Calculated properties

1. trigonal CaZn2P2 [P-3m1]: revPBE mh* (harmonic average over directions) 0.230 m_0
2. orthorhombic Sr3P4 [Fdd2], (010) face, film thickness 12.9 Å: HSE06@PBE computed Eg^dir 1.581 eV
3. trigonal ordered Ge0.75Si0.25 [P3m1], (0001) plane strained biaxially by -4.5%, remaining dimensions unchanged: PBEsol0 computed Eg^dir 1.742 eV
4. tetragonal GaBP2 [P-4m2]: PBEsol isotropic average of the lattice thermal conductivity tensor at 300 K 78.64 W/m·K, lattice thermal conductivity κ⊥ (normal to c) at 300 K 88.25 W/m·K, lattice thermal conductivity in the c direction at 300 K 59.42 W/m·K, lattice thermal conductivity (κxx + κyy + κzz)/3 at 300 K with one isotope per element 86.02 W/m·K
5. TlLaOS2 [P4/nmm]: r2SCANh computed Eg (direct) 2.08 eV, computed energy gap including spin-orbit interaction 2.04 eV, calculated density 6.48 g/cc, energy relative to competing phases 34 meV/atom
6. rhombohedral NiTcCl6 [R-3]: r2SCAN+rVV10 largest atomic magnetic moment 1.94 μB, μ0M 0.07 T, FM stabilisation energy against the most favourable competing order -87 meV per magnetic atom
7. tetragonal BaEu2PdO5 [P4/mbm]: r2SCAN E_f -2.56 eV/atom
8. tetragonal ordered In0.25Ga0.25Al0.5N [I-42m]: PBEsol E_f -0.88 eV/atom
9. Th3Si3PH2 [P-62m]: r2SCAN computed bandgap 0.00 eV
10. LiCuO2 [R-3m]: r2SCAN+rVV10 energy relative to competing phases 15 meV/atom
11. cubic Ba2InTaO6 [Fm-3m]: HSE06 E_f -2.77 eV/atom
12. cubic CuRh2Se4 [Fd-3m], substitutional As impurity at the Se site, 12.5% As-doped: PBE DOS near EF (about ±0.4 eV) 0.438 states/eV per atom